r2SCAN with HSE06 band edges run on CaGa₂As₂ [No. 194], Hᵢ, at the chemical potential limit most favorable to the defect finished: ΔH_f (E_F = E_VBM + E_g/2) = 1.42 eV
DFT-PBEsol run on LaVO₄ [No. 88], under an applied pressure of 1.5 GPa finished: lowest optical phonon frequency at Γ (imaginary shown as negative) = 104.4 1/cm, mean clamped-ion dielectric constant = 4.987, direction-averaged n(0) = 2.233, linear birefringence (e-ray index minus o-ray index) = -0.066
r2SCAN+rVV10 run on Gd3NTe3 [Cmce] (remark: with spin-orbit coupling) finished: decomposition energy ΔE_d (compound minus competing phases) = 31 meV atom⁻¹
DFT-r2SCAN run on ZnIn2SiN4 [Pc] finished: ρ = 6.21 g/cc, decomposition energy ΔE_d (compound minus competing phases) = 29 meV atom⁻¹, cohesive energy (E_coh) = 4.27 eV/atom
r2SCAN+rVV10 run on Cs4H2BrF [Imma] finished: EFG tensor eigenvalue V_zz for Br = -0.98 ×10²¹ V/m², electric field gradient asymmetry η at the bromine nucleus = 0.54, absolute value of the nuclear quadrupole coupling constant of bromine = 7.29 MHz, highest pure quadrupole resonance frequency of bromine = 3.82 MHz, EFG tensor eigenvalue V_zz for F = -0.37 ×10²¹ V/m², electric field gradient asymmetry η at the fluorine nucleus = 0.83
DFT-r2SCAN run on NiAuSn [No. 139] (remark: without LO-TO splitting) finished: highest optical phonon frequency at Γ = 199 1/cm
r2SCAN+U shifted to the HSE06 gap run on Ca₆Co₅O₁₅ [No. 5] finished: calculated onset–gap separation (E_onset − E_gap) = 0.05 eV, direct absorption onset at α = 10 μm⁻¹ = 3.25 eV, α_dir(589 nm) = 0.00 per μm, photovoltaic efficiency limit of a 0.5 μm film from direct optical transitions = 9.5 %
r2SCAN+rVV10 run on CsMgAuS₂ [No. 67] finished: EFG tensor eigenvalue V_zz for Cs = 2.95 ×10²¹ V/m², electric field gradient asymmetry η at the cesium nucleus = 0.43, absolute value of the nuclear quadrupole coupling constant of cesium = 0.245 MHz, highest pure quadrupole resonance frequency of cesium = 0.052 MHz, EFG tensor eigenvalue V_zz for Mg = 1.37 ×10²¹ V/m², electric field gradient asymmetry η at the magnesium nucleus = 0.22
DFT-HSE06 run on SrZrO3 [P4/mbm], Sr 3d5/2 core level finished: VBM-referenced binding energy (BE) = 129.95 eV
DFT-r2SCAN run on BaPd₂Ge [No. 63] finished: enthalpy of formation = -0.68 eV/atom
DFT-HSE06 run on Co₂PtNiAlSi [No. 24], -1.5% biaxial strain in (100), no Poisson relaxation finished: DOS within ~0.4 eV of E_F = 0.481 states/eV per atom, E(ε) − E(0) = 7.971 meV atom⁻¹, average in-plane normal stress (+ tensile, − compressive) = -6.731 GPa
r2SCAN+rVV10 run on Se [No. 15] finished: electron effective mass = 0.24 m₀
PET-OMat-S (machine-learned potential) run on MnCo₅ [No. 189] finished: lowest optical phonon frequency at Γ (imaginary shown as negative) = 171.1 1/cm
DFT-HSE06 run on KBeVSe₃ [No. 63] finished: calculated electronic band gap = 1.17 eV
DFT-r2SCAN run on ZnNbN [P3m1] finished: enthalpy of formation = -0.59 eV/atom
DFT-HSE06 run on W2NiAl3 [R-3m], -4.5% uniaxial strain along [0001] finished: mean atomic volume = 13.2 Å3/atom
r2SCAN with HSE06 band edges run on Sr₂RhSbO₆ [No. 14], Sb(Rh), at the chemical potential limit most favorable to the defect (remark: further charges may be stable) finished: ΔH_f (E_F = E_VBM + E_g/2) = 0.22 eV
r2SCAN+D3(BJ) run on LaPtI [No. 164], +2.25% biaxial strain parallel to (0001) finished: lowest optical phonon frequency at Γ (imaginary shown as negative) = 40.55 1/cm
DFT-r2SCAN run on TaWSi [No. 189], (11-21) face, slab: large finished: DFT-r2SCAN H₂O adsorption energy = -1.03 eV, DFT-r2SCAN NH₃ adsorption energy = -1.48 eV, r2SCAN adsorption energy difference (H₂O minus NH₃) = 0.45 eV
QSGW with the vertex run on Na₂BeO₂ [No. 72] finished: fundamental gap from vertex-corrected quasiparticle self-consistent GW = 8.29 eV, minimum direct band gap from QSGW with vertex corrections = 8.52 eV
r2SCAN+rVV10 run on SrRhSb2 [Cmcm] finished: calculated electronic band gap = 0.00 eV
DFT-HSE06 run on YIn₂As₃ [No. 139] finished: calculated electronic band gap = 0.00 eV
r2SCAN+rVV10 run on KScTeSe [No. 160], temp. 300 K finished: Λ_median of heat-carrying phonons = 13 nm, median v_g of heat-carrying phonons = 1.9 km s⁻¹, τ_median of heat-conducting phonons = 7.2 ps
r2SCAN and r2SCAN+rVV10 run on Sb₃AsS₆ [No. 26] (remark: signs depend on the cell's orientation) finished: purely electronic Pockels coefficient r51 = -2.54 pm/V, purely electronic Pockels coefficient r42 = 0.59 pm/V, purely electronic Pockels coefficient r23 = 0.39 pm/V, purely electronic Pockels coefficient r33 = 0.44 pm/V, purely electronic Pockels coefficient r13 = -1.34 pm/V